Computed values

We ran r2SCAN with spin–orbit coupling on orthorhombic Hg1 Mg2 S3 (Fdd2) and found that its hole-band spin splitting is 0.00 meV and its conduction-band spin splitting Δ$_c$ is 0.00 meV.
When tetragonal Ba5 Bi1 O2 Sb1 (P4/mmm) is calculated with r2SCAN with spin–orbit coupling, the hole-band spin splitting is 0.00 meV, the VB spin-splitting coefficient α is 0.00 eV Å, the conduction-band spin splitting Δ$_c$ is 0.00 meV and the conduction band spin splitting parameter α$_c$ is 0.00 eV Å.
When monoclinic Au1 O1 (P2$_1$/c) is calculated with r2SCAN with spin–orbit coupling, the hole-band spin splitting is 0.00 meV, the VB spin-splitting coefficient α is 0.00 eV Å, the conduction-band spin splitting Δ$_c$ is 0.00 meV and the conduction band spin splitting parameter α$_c$ is 0.00 eV Å.
We ran r2SCAN with spin–orbit coupling on orthorhombic Ga5 P3 Se3 (Pmm2) and found that its hole-band spin splitting is 2 meV, its conduction-band spin splitting Δ$_c$ is 0.00 meV and its conduction band spin splitting parameter α$_c$ is 0.14 eV Å.
We ran r2SCAN with spin–orbit coupling on monoclinic Br8 Pb2 Sn1 Sr1 (P2/m) and found that its hole-band spin splitting is 0.00 meV, its VB spin-splitting coefficient α is 0.00 eV Å, its conduction-band spin splitting Δ$_c$ is 0.00 meV and its conduction band spin splitting parameter α$_c$ is 0.00 eV Å.
We ran r2SCAN with spin–orbit coupling on orthorhombic Nb1 Ni2 Sn2 Y1 (Pmn2$_1$) and found that its hole-band spin splitting is 0.00 meV, its VB spin-splitting coefficient α is 0.09 eV Å, its conduction-band spin splitting Δ$_c$ is 14 meV and its conduction band spin splitting parameter α$_c$ is 0.40 eV Å.
We ran r2SCAN with spin–orbit coupling on monoclinic Br2 C1 N2 Sr1 Yb1 (Cm) and found that its hole-band spin splitting is 15 meV and its conduction-band spin splitting Δ$_c$ is 0.00 meV.
We ran r2SCAN with spin–orbit coupling on A-type lutetium oxide (P-3m1) and found that its hole-band spin splitting is 0.00 meV, its VB spin-splitting coefficient α is 0.00 eV Å, its conduction-band spin splitting Δ$_c$ is 0.00 meV and its conduction band spin splitting parameter α$_c$ is 0.00 eV Å.
When Ba2Cd2O2TeSe (P3m1) is calculated with r2SCAN with spin–orbit coupling, the hole-band spin splitting is 0.00 meV, the conduction-band spin splitting Δ$_c$ is 0.00 meV and the conduction band spin splitting parameter α$_c$ is 0.18 eV Å.
We ran r2SCAN with spin–orbit coupling on tetragonal Na4 Pb1 S4 (P-42$_1$c) and found that its hole-band spin splitting is 0.00 meV and its conduction-band spin splitting Δ$_c$ is 0.00 meV.
When rhombohedral Ba6 Nb4 O18 Sn1 (R-3m) is calculated with r2SCAN with spin–orbit coupling, the hole-band spin splitting is 0.00 meV, the VB spin-splitting coefficient α is 0.00 eV Å, the conduction-band spin splitting Δ$_c$ is 0.00 meV and the conduction band spin splitting parameter α$_c$ is 0.00 eV Å.
We ran r2SCAN with spin–orbit coupling on TlMgTeI (P3m1) and found that its hole-band spin splitting is 0.00 meV, its VB spin-splitting coefficient α is 0.09 eV Å and its conduction-band spin splitting Δ$_c$ is 560 meV.
We ran r2SCAN with spin–orbit coupling on monoclinic As1 K1 Mg1 Se3 (P2$_1$/m) and found that its hole-band spin splitting is 0.00 meV, its VB spin-splitting coefficient α is 0.00 eV Å, its conduction-band spin splitting Δ$_c$ is 0.00 meV and its conduction band spin splitting parameter α$_c$ is 0.00 eV Å.
We ran r2SCAN with spin–orbit coupling on monoclinic protactinium pentachloride (C2/c) and found that its hole-band spin splitting is 0.00 meV, its VB spin-splitting coefficient α is 0.00 eV Å, its conduction-band spin splitting Δ$_c$ is 0.00 meV and its conduction band spin splitting parameter α$_c$ is 0.00 eV Å.
When trigonal Cs3 F9 Mg1 Zn2 (P-3m1) is calculated with r2SCAN with spin–orbit coupling, the hole-band spin splitting is 0.00 meV, the VB spin-splitting coefficient α is 0.00 eV Å, the conduction-band spin splitting Δ$_c$ is 0.00 meV and the conduction band spin splitting parameter α$_c$ is 0.00 eV Å.
We ran r2SCAN with spin–orbit coupling on orthorhombic Al1 Na3 P2 (Ibam) and found that its hole-band spin splitting is 0.00 meV, its VB spin-splitting coefficient α is 0.00 eV Å, its conduction-band spin splitting Δ$_c$ is 0.00 meV and its conduction band spin splitting parameter α$_c$ is 0.00 eV Å.
When orthorhombic F10 Pb3 Zr1 (Cmcm) is calculated with r2SCAN with spin–orbit coupling, the hole-band spin splitting is 0.00 meV, the VB spin-splitting coefficient α is 0.00 eV Å, the conduction-band spin splitting Δ$_c$ is 0.00 meV and the conduction band spin splitting parameter α$_c$ is 0.00 eV Å.
When triclinic Ag2 Cl8 Cs1 Nb1 (P-1) is calculated with r2SCAN with spin–orbit coupling, the hole-band spin splitting is 0.00 meV, the VB spin-splitting coefficient α is 0.00 eV Å, the conduction-band spin splitting Δ$_c$ is 0.00 meV and the conduction band spin splitting parameter α$_c$ is 0.00 eV Å.
We ran r2SCAN with spin–orbit coupling on KWSbO6 (Ima2) and found that its hole-band spin splitting is 1 meV, its conduction-band spin splitting Δ$_c$ is 30 meV and its conduction band spin splitting parameter α$_c$ is 0.25 eV Å.
We ran r2SCAN with spin–orbit coupling on trigonal Bi2 Br6 Cl3 Cs3 (P-3m1) and found that its hole-band spin splitting is 0.00 meV, its VB spin-splitting coefficient α is 0.00 eV Å, its conduction-band spin splitting Δ$_c$ is 0.00 meV and its conduction band spin splitting parameter α$_c$ is 0.00 eV Å.
We ran r2SCAN with spin–orbit coupling on trigonal S2 Se1 Tl6 (P31m) and found that its hole-band spin splitting is 55 meV and its conduction-band spin splitting Δ$_c$ is 24 meV.
When Ag2IF·H2O (P21) is calculated with r2SCAN with spin–orbit coupling, the hole-band spin splitting is 47 meV, the VB spin-splitting coefficient α is 0.28 eV Å, the conduction-band spin splitting Δ$_c$ is 0.00 meV and the conduction band spin splitting parameter α$_c$ is 0.07 eV Å.
When Ag2CuPO4 (P1) is calculated with r2SCAN with spin–orbit coupling, the hole-band spin splitting is 44 meV, the conduction-band spin splitting Δ$_c$ is 0.00 meV and the conduction band spin splitting parameter α$_c$ is 0.07 eV Å.
When rhombohedral La2 O6 Sn1 Sr1 (R3) is calculated with r2SCAN with spin–orbit coupling, the hole-band spin splitting is 5 meV, the VB spin-splitting coefficient α is 0.09 eV Å and the conduction-band spin splitting Δ$_c$ is 0.00 meV.